Computed values

| compound | symmetry | case | theory | result |
|---|---|---|---|---|
| SrZnGe2O6 | C2/c | - | r2SCAN | band-gap shift per unit pressure 23.6 meV/GPa; theoretical band gap volume deformation potential -1.49 eV; bulk modulus (K) 63.4 GPa |
| B2 RhAl | Pm-3m | -3% biaxial strain in the (110) plane | HSE03 | wavenumber of the lowest-lying optical phonon at the Brillouin zone centre (negative if imaginary) 267.6 cm-1 |
| Hf1 Mo1 N3 Nb1 | P312 | - | r2SCAN+rVV10 | theoretical band gap E_g 0.00 eV |
| ZnSc2Se4 | Fd-3m | holes | HSE06 with spin–orbit coupling | S (300 K, doping 1e+18 cm⁻³) 470 μV/K; S (300 K, doping 1e+19 cm⁻³) 276 μV/K; S (300 K, doping 1e+20 cm⁻³) 108 μV/K; S (300 K, doping 1e+21 cm⁻³) 30 μV/K |